YPd3Si (P4mm); DFT (r2SCAN); field gradient Vzz (Y) 2.03 ×10²¹ V/m²; field gradient's asymmetry (Y) 0.00; field gradient Vzz (Si) -2.19 ×10²¹ V/m²; field gradient's asymmetry (Si) 0.00
Mg5Pd (Cmmm); DFT (r2SCAN); formation energy -0.23 eV/atom
LiTl2GdCl6 (P-1); r2SCAN+rVV10; field gradient Vzz (Gd) 1.67 ×10²¹ V/m²; field gradient's asymmetry (Gd) 0.11; quadrupole coupling size (Gd) 51.2 MHz; highest NQR line (Gd) 25.6 MHz
RbAuSe2O8 (P-1); MACE-MPA-0+D3(BJ) (machine-learned potential); formation energy -0.90 eV/atom
Ga2Al5P4Sb3 (R3m); hybrid DFT (HSE06) (remark: doubtful: it includes the strain energy of another functional's geometry); formation energy -0.42 eV/atom
dysprosium oxide (Ia-3), Dy-site B, Wyckoff position 8a (0, 0, 0); r2SCAN with HSE06 band edges; zero phonon line (electron capture at charge +1) 4.16 eV; relaxation energy (electron capture at charge +1) 1.10 eV; mean phonon energy (electron capture at charge +1) 45 meV; lower bound on the Huang Rhys factor (electron capture at charge +1) 24.4; classical barrier to nonradiative capture (electron capture at charge +1) 2.13 eV; emission peak if radiative (electron capture at charge +1) 3.06 eV
FeSi4As4 (P1), As-site Sn, 1a (0.33, 0.23, 0.77), allowed μ_i giving the lowest defect ΔH_f; r2SCAN with HSE06 band edges; formation energy with Fermi level at valence band top (charge 0) 1.53 eV; formation energy with Fermi level at valence band top (charge -1) 2.48 eV
ZrCu4Ag (F-43m); DFT (r2SCAN); reflectance (450 nm) 53 %; reflectance (550 nm) 62 %; reflectance (633 nm) 59 %; reflectance (650 nm) 59 %
(101) ZrMoSi surface (Pnma), outermost layer ZrSi, subsurface Zr; DFT (r2SCAN); tensile surface stress averaged over directions 1.1 N/m
C4H12Br4FeP (F-43m), (001)-plane biaxial strain: +2%; HSE06+D3; largest spin moment on one atom 3.951 μB; energy relative to the unstrained cell 0.310 meV/atom; mean in-plane stress, positive in tension 0.252 GPa
TiOsFeAl (F-43m), (001)-plane biaxial strain: +1.2%; hybrid DFT (HSE06); magnetic moment 0.70 μB/atom
Cs2CuAuI6 (I4/mmm); PET-OMat-S+D3(BJ) (machine-learned potential); formation energy -0.97 eV/atom